According to the study of doping limits (r2SCAN, against HSE06's band edges), Sn3GeO5 [P21] has a p-type doping limit above the valence-band top of 0.38 eV.
According to the study of doping limits (r2SCAN, against HSE06's band edges), cesium rubidium tin phosphide (CsRbSn2P2) [P3m1] has a p-type doping limit above the valence-band top of -0.85 eV and a n-type doping limit below the conduction-band bottom of 0.37 eV.